Simulation summary

r2SCAN+rVV10 predicts that a GaTe/BiTeI heterobilayer has an areal binding energy of 10.98 meV Å⁻², a d_int of 3.822 Å and an interfacial dipole shift of -0.034 eV.